formula, symmetry, functional, remark, result
RuB2-type OsB2, -, rMS-RPBEl, -, conventional cell volume (6 atoms) 55.00 Å³
Zr2Ni3Pt3, "P-6m2, No. 187", r2SCAN, -, conventional cell volume 118.2 Å³; number of formula units Z 1
CaPd2Cd2, "I4/mmm, No. 139", r2SCAN, -, conventional cell volume 215.9 Å³; number of formula units Z 2
ThRhPt, "I4/mmm, No. 139", r2SCAN, -, conventional cell volume 245.8 Å³; number of formula units Z 4; volume per atom 20.48 Å³
Bi6IrO12, "R-3, No. 148", r2SCAN, -, conventional cell volume (hexagonal axes) 864.1 Å³; number of atoms in the cell 57; volume per atom 15.16 Å³
KNbSe3, "R-3, No. 148", MACE-MPA-0 (machine-learned potential), doubtful, conventional cell volume (hexagonal axes) 947.5 Å³; number of formula units Z 6
MgMnIr, P4/nmm, r2SCAN, -, conventional cell volume (Z = 2) 92.82 Å³
MnNi2Al3, "P-3m1, No. 164", r2SCAN, -, conventional cell volume (6 atoms) 75.72 Å³
Sr2ZrSnO6, "P4/mcc, No. 124", PBE, -, conventional cell volume (20 atoms) 278.8 Å³
Ta3Ga, "Pm-3n, No. 223", LDA, -, conventional cell volume (Z = 2) 131.4 Å³; volume per atom 16.43 Å³
BaSrAl4S4Se4, "C222, No. 21", PET-OMat-S (machine-learned potential), -, conventional cell volume 761.8 Å³; number of atoms in the cell 28; volume per atom 27.21 Å³
TaW2MoTcO15, "P-1, No. 2", r2SCAN, -, conventional cell volume (40 atoms) 562.8 Å³
orthorhombic IrSi, -, PBEsol, -, conventional cell volume 111.9 Å³; number of formula units Z 4
Ti2Ge5C7, "R3m, No. 160", r2SCAN, -, conventional cell volume (hexagonal axes) 516.9 Å³; number of atoms in the cell 42; volume per atom 12.31 Å³
Cu2ZnIn2S5, C2221, r2SCAN+rVV10, -, conventional cell volume 823.6 Å³; number of formula units Z 4; volume per atom 20.59 Å³
EuFCl, "P4/nmm, No. 129", PBEsol, -, conventional cell volume 111.7 Å³; number of atoms in the cell 6; volume per atom 18.61 Å³
MgZn4Se5, "R3m, No. 160", PET-OMAD-S+D3(BJ) (machine-learned potential), -, conventional cell volume (hexagonal axes) 670.3 Å³; number of formula units Z 3
CdMg2STe2, "C222, No. 21", PET-OMAD-S (machine-learned potential), -, conventional cell volume (12 atoms) 316.7 Å³
MnV5O12, "P2/c, No. 13", r2SCAN+U, -, conventional cell volume 360.0 Å³; number of atoms in the cell 36
LaLuO3, "R-3c, No. 167", PBEsol, -, "conventional cell volume (hexagonal axes, Z = 6) 435.7 Å³"
Cs4Ca3Cl10, "I4/mmm, No. 139", r2SCAN+rVV10, -, conventional cell volume (34 atoms) 1103 Å³
Sr2FeH6, "Fm-3m, No. 225", PBE, -, conventional cell volume 412.9 Å³; number of formula units Z 4
Na3SbTe4, "I-43m, No. 217", SevenNet-l3i5+D3(BJ) (machine-learned potential), -, conventional cell volume (Z = 2) 470.1 Å³
Na3P, "Pm-3m, No. 221", MACE-MPA-0 (machine-learned potential), -, conventional cell volume 164.0 Å³; number of formula units Z 1
LiBiSe2, "P3m1, No. 156", HSEsol, -, conventional cell volume (Z = 1) 102.7 Å³
Fe3Pt4Al, "Pmmm, No. 47", PET-OMat-S (machine-learned potential), -, conventional cell volume 107.4 Å³; number of atoms in the cell 8
CdZnSe2, "R3m, No. 160", Stillinger-Weber (force field), -, conventional cell volume (hexagonal axes) 601.9 Å³; number of atoms in the cell 24
Na5AuAs2, R-3m, r2SCAN+rVV10, -, conventional cell volume (hexagonal axes) 549.4 Å³; number of atoms in the cell 24
epsilon-TiH2, "I4/mmm, No. 139", SevenNet-l3i5 (machine-learned potential), -, conventional cell volume 43.06 Å³; number of formula units Z 2
ZrNi4P2, "P4_2/mnm, No. 136", r2SCAN, -, conventional cell volume 168.6 Å³; number of formula units Z 2
Ag7AuGa2Sb, "Cm, No. 8", r2SCAN, -, conventional cell volume 392.7 Å³; number of formula units Z 2; volume per atom 17.85 Å³
Pt2GeSi, "Pmc2_1, No. 26", MACE-MPA-0 (machine-learned potential), -, conventional cell volume 127.7 Å³; number of atoms in the cell 8